Computed values

formula  space group  theory  volume of the conventional unit cell (Z = 4) [Å³]
Rb2SrBeH6  Pmc21, orthorhombic  r2SCAN meta-GGA  697.2